Calculations on ZnCa$_3$O$_4$ (Cmmm) (uniaxial [001] strain of -1.6%) with r2SCAN meta-GGA yield a longest distance from Zn to its first shell of neighbours of 2.403 Å and a mean transverse strain of 0.591 %.